First-principles data

Within DFT-r2SCAN, BaCoSiO₆ [P312] (remark: not the ground state) is found to have a unit cell volume of 115.8 Å³, a number of formula units Z of 1 and a volume per atom of 12.87 Å³. Li2ZrCl6 [R-3] was studied in rev-vdW-DF2, where its unit-cell volume (hexagonal axes, 27 atoms) equals 604.1 Å³. Within r2SCAN+rVV10, TlBiF₆ [R-3] is found to have a conventional cell volume (hexagonal axes, Z = 3) of 377.5 Å³. Within Stillinger-Weber (force field), Cd₅HgS₃Se₃ [Cm] is found to have a volume of the unit cell (Z = 2) of 630.6 Å³. InAl₂P₃ [P3m1] was studied in DFT-PBE, where its cell volume V equals 136.1 Å³ and its number of atoms in the cell equals 6. Within DFT-r2SCAN, NaLiCrO₄ [Imma] is found to have a volume of the conventional unit cell of 310.2 Å³ and a number of atoms in the cell of 28. Sr2SnS3F2 [Pnma] was studied in rVV10, where its unit cell volume (Z = 4) equals 681.3 Å³ and its volume per atom equals 21.29 Å³. V₂Pd₃ [I4/mmm] was studied in DFT-r2SCAN, where its volume of the unit cell equals 145.4 Å³ and its number of atoms in the cell equals 10. Within EAM (force field), MgCu2 [Fd-3m] is found to have a cell volume V of 365.0 Å³, a number of formula units Z of 8 and a volume per atom of 15.21 Å³. Within DFT-PBE, AgGa₄ [Ccce] is found to have a conventional cell volume (Z = 4) of 389.4 Å³ and a volume per atom of 19.47 Å³. CuGeO₃ [P2₁/m] was studied in r2SCAN+U+rVV10, where its volume of the unit cell (10 atoms) equals 116.5 Å³. Within DFT-r2SCAN, Li₃AsF₆ [P-1] is found to have a conventional cell volume of 227.0 Å³, a number of formula units Z of 2 and a volume per atom of 11.35 Å³. LaPd₂P₂ [I4/mmm] was studied in DFT-r2SCAN, where its unit cell volume equals 176.4 Å³ and its number of formula units Z equals 2. PtCoNi₂B₄ [Pm] was studied in DFT-PBEsol, where its volume of the unit cell (Z = 1) equals 68.10 Å³. FeCrO2(OH)2 [Pm] was studied in r2SCAN+rVV10, where its volume of the unit cell equals 64.00 Å³ and its number of atoms in the cell equals 8. Fe2B2O5 [P-1] was studied in PBE+U, where its unit cell volume equals 189.0 Å³, its number of formula units Z equals 2 and its volume per atom equals 10.50 Å³. Within PBE+U, Eu4OI6 [P63mc] is found to have a volume of the conventional unit cell (22 atoms) of 787.8 Å³. Within SCAN+rVV10, SnH₄ [I-43m] is found to have a volume of the conventional unit cell of 156.5 Å³ and a number of formula units Z of 2. Within r2SCAN+rVV10, NaNbTe2 [P63/mmc] is found to have a volume of the conventional unit cell (8 atoms) of 200.9 Å³. Within r2SCAN+rVV10, K₃Sc₃SnSe₈ [R-3m] is found to have a volume of the conventional unit cell (hexagonal axes) of 1228 Å³ and a number of formula units Z of 3. Within DFT-PBE, InGa₂AlSb₄ [Cm] is found to have a volume of the unit cell (16 atoms) of 511.7 Å³. Hf₃S₄SeTe [Cm] was studied in r2SCAN+D3(BJ)-ATM, where its cell volume V equals 447.9 Å³, its number of atoms in the cell equals 18 and its volume per atom equals 24.88 Å³. MgCoB4 [Cmmm] was studied in DFT-r2SCAN, where its cell volume equals 201.8 Å³ and its number of formula units Z equals 4. Within PET-OMat-S (machine-learned potential), Hf₂CrN₃ [Immm] is found to have a cell volume (12 atoms) of 130.7 Å³.